film of HfSe3 (10-1) on AlInAs2 (100) [zincblende (110)]; r2SCAN+rVV10; W_sep: 0.708 J/m^2; shortest interatomic distance across the interface: 2.32 Å; interface dipole: 1.10 eV
film of Bi4Se3 (0001) on VH2 (111); r2SCAN+rVV10; W_sep: 0.60 J/m^2; shortest interatomic distance across the interface: 2.59 Å; work function difference (Bi4Se3 minus VH2): 0.08 eV
film of BaS3 (100) on GaAs (111)B; r2SCAN+rVV10; W_sep: 1.29 J/m^2; shortest interatomic distance across the interface: 2.20 Å; interface dipole: -0.217 eV
film of CuAlTe2 (110) on LaLuO3 (001); r2SCAN+rVV10; W_sep: 1.40 J/m^2; shortest interatomic distance across the interface: 1.75 Å; interface dipole: 1.47 eV
film of TiGe2 (010) on ScPt3 (111), fit 2; r2SCAN+rVV10; W_sep: 3.20 J/m^2; shortest interatomic distance across the interface: 2.38 Å; work function difference (TiGe2 minus ScPt3): -0.240 eV
film of Zn2PN3 (100) on Ba2ZrO4 (110); r2SCAN+rVV10; W_sep: 1.30 J/m^2; shortest interatomic distance across the interface: 1.93 Å; interface dipole: 0.96 eV
film of MgF2 (100) on LiBr (110), fit 2; r2SCAN+rVV10; W_sep: 0.493 J/m^2; shortest interatomic distance across the interface: 1.85 Å; interface dipole: 0.312 eV
Ru(0001) on SnO2-ended BaSnO3(001) (cubic perovskite structure); r2SCAN+rVV10 (remark: this method failed a lab check: a work of adhesion's change between two substrates); W_sep: 2.03 J/m^2; metal–substrate work of adhesion Wa (not exceeding 2σ_metal): 2.03 J/m^2; Young contact angle θY: 112 degrees
Cu(111) on PtSi(111) (MnP structure); r2SCAN+rVV10; W_sep: 2.79 J/m^2; metal–substrate work of adhesion Wa (not exceeding 2σ_metal): 2.79 J/m^2; Young contact angle θY: 60 degrees; metal–substrate distance: 1.84 Å
film of MoB2 (10-11) on rhombohedral GeTe (11-20); r2SCAN+rVV10 (remark: this method failed a lab check: work of separation); W_sep: 2.05 J/m^2
film of Mo (111) on Ti2O3 (0001); r2SCAN+rVV10; W_sep: 2.79 J/m^2; shortest interatomic distance across the interface: 2.15 Å; work function difference (Mo minus Ti2O3): 0.483 eV
film of cubic GaN (110) on CeO2 (110); r2SCAN+rVV10; W_sep: 1.23 J/m^2; shortest interatomic distance across the interface: 1.89 Å; interface dipole: 2.01 eV
film of YP (100) on Ti2GaC (0001); r2SCAN+rVV10; W_sep: 2.62 J/m^2; shortest interatomic distance across the interface: 2.56 Å; work function difference (YP minus Ti2GaC): -0.814 eV
film of AlB2-type YSi2 (10-10) on YP (100); r2SCAN+rVV10; W_sep: 1.06 J/m^2; shortest interatomic distance across the interface: 2.85 Å; work function difference (YSi2 minus YP): 0.493 eV
film of Ni2B (110) on NbB2 (0001), fit 2; r2SCAN+rVV10; W_sep: 5.08 J/m^2; shortest interatomic distance across the interface: 2.38 Å; work function difference (Ni2B minus NbB2): 0.272 eV
film of TiAl3 (112) on cubic BN (110); r2SCAN+rVV10 (remark: this method failed a lab check: work of separation); W_sep: 1.93 J/m^2
film of ErMg (110) on BP (110); r2SCAN+rVV10 (remark: this method failed a lab check: work of separation); W_sep: 2.97 J/m^2
film of InGaAs2 (100) [zincblende (110)] on TiO2 (110) (P4_2/mnm); r2SCAN+rVV10; W_sep: 0.346 J/m^2; shortest interatomic distance across the interface: 1.79 Å; interface dipole: -0.770 eV
Ta (110)–orthorhombic perovskite-structured LaScO3 (001) interface; r2SCAN+rVV10 (remark: this method failed a lab check: a work of adhesion's change between two substrates); W_sep: 2.31 J/m^2; metal–substrate work of adhesion Wa (not exceeding 2σ_metal): 2.31 J/m^2; Young contact angle θY: 101 degrees
film of AlP (110) on K2PtCl6 (110); r2SCAN+rVV10; W_sep: 0.58 J/m^2; shortest interatomic distance across the interface: 2.10 Å; interface dipole: -0.67 eV
film of AlGaAs2 (001) [zincblende (100)] on BiOBr (001); r2SCAN+rVV10; W_sep: 0.361 J/m^2; shortest interatomic distance across the interface: 3.13 Å
Cu3Au (111)–N-terminated ε-Fe2N-structured Ta2N (11−21) interface; r2SCAN+rVV10; W_sep: 2.03 J/m^2; metal–substrate work of adhesion Wa (not exceeding 2σ_metal): 2.03 J/m^2; Young contact angle θY: 76 degrees; metal–substrate distance: 1.50 Å
P21/m ZrSe3(001) on F-43m YNiBi(110); r2SCAN+rVV10; W_sep: 1.23 J/m^2; shortest interatomic distance across the interface: 2.39 Å
C2/m SrBi2O4(100) on P63/mmc LiO(11-20); r2SCAN+rVV10; W_sep: 0.48 J/m^2; shortest interatomic distance across the interface: 1.98 Å; interface dipole: -0.37 eV
Fd-3m Si(110) on P-4m2 InGaP2(112) [zincblende (110)], fit 2; r2SCAN+rVV10; W_sep: 2.48 J/m^2; shortest interatomic distance across the interface: 2.28 Å; interface dipole: 0.259 eV
film of TiRu (110) on InP (110); r2SCAN+rVV10 (remark: this method failed a lab check: work of separation); W_sep: 2.65 J/m^2
Cu (111)–monazite-structured LaPO4 (010) interface; r2SCAN+rVV10 (remark: this method failed a lab check: a work of adhesion's change between two substrates); W_sep: 0.59 J/m^2; metal–substrate work of adhesion Wa (not exceeding 2σ_metal): 0.59 J/m^2; Young contact angle θY: 133 degrees
I-42m Zr3GeO8(001) on I4/mmm SrO2(001); r2SCAN+rVV10; W_sep: 1.05 J/m^2; shortest interatomic distance across the interface: 2.49 Å; interface dipole: 0.91 eV
film of MoB2 (10-14) on Gd2BiO2 (103); r2SCAN+rVV10; W_sep: 1.60 J/m^2; shortest interatomic distance across the interface: 1.49 Å; work function difference (MoB2 minus Gd2BiO2): 1.10 eV
Cmcm Pd3S(111) on P6/mmm YCu5(10-10); r2SCAN+rVV10; W_sep: 3.88 J/m^2; shortest interatomic distance across the interface: 2.45 Å; work function difference (Pd3S minus YCu5): 1.24 eV
Sb (0001)–rock salt-structured TiN (110) interface; r2SCAN+rVV10; W_sep: 1.29 J/m^2; metal–substrate work of adhesion Wa (not exceeding 2σ_metal): 0.601 J/m^2; Young contact angle θY: 0 degrees; metal–substrate distance: 2.51 Å
film of HfTe2 (0001) on CdGeAs2 (110); r2SCAN+rVV10 (remark: this method failed a lab check: work of separation); W_sep: 0.24 J/m^2